β-Si₃N₄, nearest-neighbor Ge_Si–Oᵢ pair by r2SCAN (remark: the host may rearrange around Ge_Si–O_i(-2)) → metastable (2-/-) thermodynamic transition level above the valence band edge 1.63 eV